Computed values

Q: What does r2SCAN give for MoFeCo4Ga2 intermetallic (#123)?
A: The calculated energy band gap is 0.0 eV.